Calculated properties

At the r2SCAN level, TiTaZn2 (P4mm, No. 99) shows a nearest-neighbour Zn–Zn distance of 2.63 Å, a closest Ti–Zn contact distance of 2.80 Å and a nearest-neighbour Ta–Ta distance of 2.81 Å.
According to r2SCAN with HSE06 band edges, a P monovacancy in chalcopyrite ZnSiP2 (I-42d, No. 122) (in the growth that favours it most) has an E_f(q = +3, EF = E_VBM) of 1.76 eV, an E_f(q = +2, EF = E_VBM) of 1.67 eV, an E_f(q = +1, EF = E_VBM) of 1.56 eV, an E_f(q = 0, EF = E_VBM) of 2.52 eV, an E_f(q = -1, EF = E_VBM) of 3.80 eV and an E_f(q = -2, EF = E_VBM) of 5.91 eV.
According to r2SCAN, Ir4PdAuZn6 (I4/mmm, No. 139) has a lowest zone-center optical phonon frequency (negative if imaginary) of 70.14 cm⁻¹.
According to r2SCAN, LaB5O9 (P21/c) has a compression modulus of 96 GPa.
At the r2SCAN with HSE06 band edges level, a Fe substitutional on La in A-La2O3 (remark: further charges may be stable) shows a number of unpaired electrons (q = -3) of 2.
According to r2SCAN, NaReN2 (P6_3/mmc, No. 194) (temperature: 300) has a largest eigenvalue of κ_lat (r2SCAN, phonon BTE, T = 300 K) of 100.38 W/m-K, a mean κ_lat at 300 K with no phonon–isotope scattering (r2SCAN phonon BTE) of 71.19 W/m-K, a fractional four-phonon contribution to the inverse lifetime of heat-carrying phonons at 300 K from Boltzmann transport theory at the r2SCAN level of 11.3 %, a phonon mean free path at 50% cumulative lattice thermal conductivity at 300 K (BTE, r2SCAN) of 106.8 nm, a phononic thermal conductivity κph parallel to the crystallographic a axis at 300 K from the BTE at the r2SCAN level of 100.38 W/m-K and a lattice thermal cond. κ_latt ∥ b (T = 300 K, r2SCAN, Boltzmann eq.) of 100.38 W/m-K.
At the HSE06 level, SrGaPO (P6_3mc, No. 186) shows a high-frequency relative permittivity of 5.97, a refr. index of 2.44, a Δn of 0.486, a reflectance R (hν < Eg) of 0.176 and an αe of 11.7 Å³ per formula unit.
According to r2SCAN+rVV10, ordered ZrSe0.5S1.5 (Pmn2_1, No. 31) (at 300 K) has a median speed of heat-carrying phonons along the lowest-κ direction of 1.6 km/s and a median τ of heat-carrying phonons along the direction of lowest κ of 47 ps.